## MnCoFe6 (space group Pmm2)
PBE results
cell volume V (Z = 1): 81.86 Å³

## TiTa3C2 (space group C2/m)
rev-vdW-DF2 results
unit cell volume: 325.0 Å³
number of atoms in the cell: 24

## Hg3Zn (space group Fm-3m)
PBE+D4 results
unit cell volume: 364.6 Å³
number of atoms in the cell: 16

## Zr2B (space group R-3m)
PBEsol results
volume of the unit cell (hexagonal axes): 296.9 Å³
number of formula units Z: 6
volume per atom: 16.49 Å³